Calculated properties

Calculations on monoclinic Sr2CaNpO6 [P21/c, No. 14] with r2SCAN+U yield a computed lowest direct bandgap of 3.08 eV and a computed E_gap with SO coupling of 2.73 eV.

With hybrid DFT (HSE06), we obtain for hexagonal La3CoAlS7 [P63, No. 173] a computed lowest direct bandgap of 2.61 eV.

With hybrid DFT (HSE06), we obtain for monoclinic barium hafnium sulfide [C2/m, No. 12] a computed lowest direct bandgap of 1.14 eV, a computed E_gap with SO coupling of 1.07 eV and a computed minimum direct band gap with spin-orbit coupling of 1.07 eV.

Calculations on monoclinic Hf3O3N2 [Cm, No. 8] with hybrid DFT (HSE06) yield a computed lowest direct bandgap of 4.80 eV, a computed E_gap with SO coupling of 4.53 eV and a computed minimum direct band gap with spin-orbit coupling of 4.77 eV.